Formula; Space group; System; Functional; Calculated band gap E_g [eV]; experiment
rock-salt ScSb; Fm-3m; at 3 GPa; PBEsol; 0.00; -
O4SZn; Pnma; -; evGW0; 7.98; -
CTaTi; R3m; cell parameters taken from ZrTiC; r2SCAN; 0.00; -
CdTe; -; +1.2% (001) biaxial strain; PBE0; 2.04; unstrained CdTe (F-43m): band gap 1.56 eV (bulk)